## monoclinic ordered LiBS0.5TeSe0.5 (C2)
v2-sregTM results
harmonic average of the effective mass of holes over crystal directions: 0.364 m₀

## rhombohedral Al7Sb5As2 (R3m), +2% biaxial strain in the (0001) plane, other dimensions held
TASK results
harmonic average of the effective mass of holes over crystal directions: 0.292 m₀

## rhombohedral RhAuS2 (R-3m)
r2SCAN results
harmonic average of the effective mass of holes over crystal directions: 0.817 m₀

## rhombohedral TlInF6 (R-3), on the lattice of BiTlF6
PBEsol results
remark: doubtful: it relaxed to a cell whose proportions differ from the given one's by over 8%
harmonic average of the effective mass of holes over crystal directions: 1.377 m₀
Voigt–Reuss–Hill shear modulus: 18.14 GPa
Hill-averaged Young's modulus: 35.18 GPa
elastic stiffness coefficient c11: 27.29 GPa
elastic stiffness coefficient c12: -10.20 GPa

## rhombohedral Cr2CdGeO6 (R3)
PBEsol+U results
remark: doubtful
harmonic average of the effective mass of holes over crystal directions: 4.448 m₀

## trigonal CoZnKH6 (P312), at 5 GPa
PBEsol results
harmonic average of the effective mass of holes over crystal directions: 1.445 m₀

## calcite-type MnCO3, -2% uniaxial strain along [0001]
LDA results
remark: doubtful
harmonic average of the effective mass of holes over crystal directions: 2.839 m₀

## monoclinic Al4GaInP2Sb4 (Cm)
PBEsol+D3(BJ) results
harmonic average of the effective mass of holes over crystal directions: 0.156 m₀

## LiNaAg2Se2 (P-3m1)
MS-PBEl results
harmonic average of the effective mass of holes over crystal directions: 0.151 m₀

## monoclinic IrCoCu2S4 (Pm)
PBEsol results
remark: doubtful
harmonic average of the effective mass of holes over crystal directions: 1.083 m₀

## orthorhombic GeH3Br (Cmc21)
HSE06+D3 results
remark: doubtful
harmonic average of the effective mass of holes over crystal directions: 1.405 m₀

## tetragonal AlGaZnS4 (I-4), +2.4% biaxial strain in the (001) plane, other dimensions held
r2SCAN results
harmonic average of the effective mass of holes over crystal directions: 0.688 m₀
strain energy per atom: 7.259 meV per atom
mean in-plane stress σ_∥ (positive = tensile): 2.364 GPa

## rhombohedral SiC (R3m), 2D sheet, 3 layers
rVV10 results
harmonic average of the effective mass of holes over crystal directions: 0.940 m₀

## tetragonal ordered Cs3Au2Br0.5Cl0.5 (I4/mmm)
r2SCAN results
harmonic average of the effective mass of holes over crystal directions: 0.428 m₀
ω_max(Γ) of the simulation cell: 103.7 cm^-1
energy relative to the composition-weighted average of Cs3Au2Br and Cs3Au2Cl in their P4/mmm forms: 1.954 meV per atom

## monoclinic CaSr2B2Se6 (C2/m)
N12 results
harmonic average of the effective mass of holes over crystal directions: 0.572 m₀

## monoclinic Zn4Cd2Mg6Te3Se9 (Pm)
PBEsol+D3(BJ) results
harmonic average of the effective mass of holes over crystal directions: 0.346 m₀

## alpha-tetrathiafulvalene (C6H4S4) (P21/c)
r2SCAN+D3(BJ) results
harmonic average of the effective mass of holes over crystal directions: 2.054 m₀

## Tl3Cd2Cl7 (I4/mmm)
r2SCAN results
remark: doubtful
harmonic average of the effective mass of holes over crystal directions: 1.736 m₀

## Tl3ClBr2 (P-3m1)
PBEsol+SOC results
remark: doubtful
harmonic average of the effective mass of holes over crystal directions: 0.342 m₀

## trigonal Ta2K3SbO9 (P-3m1)
MVS results
remark: doubtful
harmonic average of the effective mass of holes over crystal directions: 1.351 m₀

## tetragonal Pb4CdS5 (I4/mmm)
PBEsol results
harmonic average of the effective mass of holes over crystal directions: 0.200 m₀

## KAu2P (I-42d), +1.5% biaxial strain in the (001) plane, other dimensions held
MGGAC results
harmonic average of the effective mass of holes over crystal directions: 0.311 m₀

## tetragonal ordered BeMg0.5Hg0.5Se2 (I-4)
PBEsol results
harmonic average of the effective mass of holes over crystal directions: 0.335 m₀
Voigt–Reuss–Hill shear modulus: 27.89 GPa
Hill-averaged Young's modulus: 72.84 GPa
elastic stiffness coefficient c11: 93.00 GPa
elastic stiffness coefficient c12: 52.06 GPa

## monoclinic Hg2MgS3 (Cc)
r2SCAN results
harmonic average of the effective mass of holes over crystal directions: 0.387 m₀
Voigt–Reuss–Hill shear modulus: 16.64 GPa
Hill-averaged Young's modulus: 45.62 GPa
Hill-averaged Poisson ratio: 0.371
speed of sound (longitudinal, polycrystalline): 3.736 km/s

## InVO4 (I41/a), +3% shear strain between [100] and [001]
PBEsol results
remark: doubtful
harmonic average of the effective mass of holes over crystal directions: 1.857 m₀

## SiSe2 (Ibam), -1.5% uniaxial strain along [100]
r2SCAN+D3(BJ) results
remark: doubtful: it relaxed to a cell whose proportions differ from the given one's by over 8%
harmonic average of the effective mass of holes over crystal directions: 1.288 m₀
strain energy per atom: 0.117 meV per atom
applied uniaxial stress (σ > 0 for tension): -0.080 GPa

## BaZrN2 (P4/nmm), +1.5% uniaxial strain along [001]
r2SCAN results
harmonic average of the effective mass of holes over crystal directions: 0.542 m₀
strain energy per atom: 1.093 meV per atom
applied uniaxial stress (σ > 0 for tension): 1.385 GPa

## cubic Rb3SeO4H (P-43m)
LDA results
harmonic average of the effective mass of holes over crystal directions: 0.687 m₀
Voigt–Reuss–Hill shear modulus: 14.38 GPa
Hill-averaged Young's modulus: 37.48 GPa
elastic stiffness coefficient c11: 46.61 GPa
elastic stiffness coefficient c12: 24.28 GPa

## trigonal ThNa2As2 (P-3m1)
mTASK results
remark: doubtful
harmonic average of the effective mass of holes over crystal directions: 1.160 m₀

## triclinic ordered Ga2SeTe1.5S0.5 (P1)
r2SCAN results
harmonic average of the effective mass of holes over crystal directions: 0.822 m₀
ω_max(Γ) of the simulation cell: 304.8 cm^-1
energy relative to the composition-weighted average of Ga2SeTe2 and Ga2SeS2 in their Imm2 forms: 19.38 meV per atom

## triclinic C10H5Cl2NO2 (P-1), at 1 GPa
rVV10 results
remark: doubtful: two programs disagree under rVV10
harmonic average of the effective mass of holes over crystal directions: 4.398 m₀

## triclinic Bi2ScSbS6 (P1)
LDA results
remark: doubtful
harmonic average of the effective mass of holes over crystal directions: 0.852 m₀